crystal	space group	theory	magnetization M [μB per atom]
orthorhombic HfSiW	Pnma, No. 62	r2SCAN meta-GGA	0.00